NdCu2Ga2 [I4/mmm], (112) surface / the study of adsorption in HSE06+D4 (starting from r2SCAN's structures) / E$_{ads}$(S) from HSE06+D4 -2.11 eV